DFT results

When a Sr-site vacancy (V_Sr) in O0.6Sr0.2Ti0.2 glass (site average) is calculated with HSE06 hybrid DFT (remark: this method missed its lab check; a learned potential made the glass; only 2 of 6 sites gave a value), the vertical level above valence band (charge -2 to -1) is 0.19 eV and the vertical level below conduction band (charge -2 to -1) is 4.61 eV. When Cl at an interstitial site (Cl_i) in O0.6667Sn0.3333 glass (site average) is calculated with HSE06 hybrid DFT (remark: this method missed its lab check; a learned potential made the glass; only 3 of 6 sites gave a value; often inside a band), the vertical level above valence band (charge 0 to -1) is 3.16 eV and the vertical level below conduction band (charge 0 to -1) is -0.93 eV. When an O-site vacancy (V_O) in O0.6364Zr0.1818Al0.1818 glass (site average) is calculated with HSE06 hybrid DFT (remark: this method missed its lab check; a learned potential made the glass; only 2 of 6 sites gave a value), the vertical level above valence band (charge +2 to +1) is 4.83 eV and the vertical level below conduction band (charge +2 to +1) is 0.38 eV. We ran HSE06 hybrid DFT on an O self-interstitial (O_i) in O0.625Al0.25Hf0.125 glass (site average) (remark: this method missed its lab check; a learned potential made the glass; only 1 of 6 sites gave a value) and found that its vertical level above valence band (charge 0 to -1) is 6.45 eV and its vertical level below conduction band (charge 0 to -1) is -0.56 eV. We ran HSE06 hybrid DFT on Ge replacing Al (Ge_Al) in Al0.4286O0.4286N0.1429 glass (site average) (remark: this method missed its lab check in oxides; a learned potential made the glass) and found that its vertical level above valence band (charge 0 to +1) is 0.96 eV, its vertical level below conduction band (charge 0 to +1) is 3.61 eV, its vertical level above valence band (charge 0 to -1) is 4.29 eV, its vertical level below conduction band (charge 0 to -1) is 0.28 eV, its vertical level above valence band (charge -1 to 0) is 0.88 eV and its vertical level below conduction band (charge -1 to 0) is 3.69 eV. When Ru replacing Hf (Ru_Hf) in O0.6364La0.1818Hf0.1818 glass (site average) is calculated with HSE06 hybrid DFT (remark: this method missed its lab check; a learned potential made the glass), the vertical level above valence band (charge 0 to -1) is 3.88 eV, the vertical level below conduction band (charge 0 to -1) is 1.45 eV, the vertical level above valence band (charge -1 to 0) is 1.68 eV, the vertical level below conduction band (charge -1 to 0) is 3.65 eV, the vertical level above valence band (charge -1 to -2) is 4.54 eV and the vertical level below conduction band (charge -1 to -2) is 0.79 eV. When Yb replacing Al (Yb_Al) in Al0.5N0.5 glass (site average) is calculated with HSE06 hybrid DFT (remark: this method missed its lab check in oxides; a learned potential made the glass; only 1 of 6 sites gave a value), the vertical level above valence band (charge +1 to 0) is 0.60 eV and the vertical level below conduction band (charge +1 to 0) is 3.01 eV. When Pb on Al's site in amorphous LaAlO3 (mean over sites) is calculated with HSE06 hybrid DFT (remark: this method missed its lab check; a learned potential made the glass), the vertical level above valence band (charge +1 to 0) is 3.95 eV, the vertical level below conduction band (charge +1 to 0) is 1.32 eV, the vertical level above valence band (charge 0 to +1) is 0.74 eV, the vertical level below conduction band (charge 0 to +1) is 4.53 eV, the vertical level above valence band (charge 0 to -1) is 3.36 eV and the vertical level below conduction band (charge 0 to -1) is 1.91 eV. We ran HSE06 hybrid DFT on N on O's site in amorphous GeO2 (mean over sites) (remark: this method missed its lab check; a learned potential made the glass; only 2 of 6 sites gave a value) and found that its vertical level above valence band (charge +1 to 0) is 2.76 eV and its vertical level below conduction band (charge +1 to 0) is 2.39 eV. We ran HSE06 hybrid DFT on Bi replacing Si (Bi_Si) in O0.6667Si0.3333 glass (site average) (remark: this method missed its lab check; a learned potential made the glass; HSE06 spreads holes too much in silica) and found that its vertical level above valence band (charge +1 to 0) is 4.36 eV, its vertical level below conduction band (charge +1 to 0) is 3.14 eV, its vertical level above valence band (charge 0 to +1) is 0.08 eV, its vertical level below conduction band (charge 0 to +1) is 7.42 eV, its vertical level above valence band (charge 0 to -1) is 4.45 eV and its vertical level below conduction band (charge 0 to -1) is 3.05 eV. We ran HSE06 hybrid DFT on Ce replacing Si (Ce_Si) in O0.6667Hf0.1667Si0.1667 glass (site average) (remark: this method missed its lab check; a learned potential made the glass) and found that its vertical level above valence band (charge 0 to -1) is 4.80 eV, its vertical level below conduction band (charge 0 to -1) is 1.13 eV, its vertical level above valence band (charge -1 to 0) is 2.01 eV and its vertical level below conduction band (charge -1 to 0) is 3.93 eV. We ran HSE06 hybrid DFT on Bi replacing Si (Bi_Si) in Si0.4N0.4O0.2 glass (site average) (remark: this method missed its lab check in oxides; a learned potential made the glass; often inside a band) and found that its vertical level above valence band (charge -1 to -2) is 5.42 eV and its vertical level below conduction band (charge -1 to -2) is -0.71 eV. We ran HSE06 hybrid DFT on P replacing La (P_La) in O0.6364La0.1818Si0.1818 glass (site average) (remark: this method missed its lab check; a learned potential made the glass) and found that its vertical level above valence band (charge +1 to 0) is 4.45 eV, its vertical level below conduction band (charge +1 to 0) is 1.38 eV, its vertical level above valence band (charge 0 to +1) is 0.28 eV, its vertical level below conduction band (charge 0 to +1) is 5.57 eV, its vertical level above valence band (charge -1 to 0) is 2.04 eV and its vertical level below conduction band (charge -1 to 0) is 3.79 eV.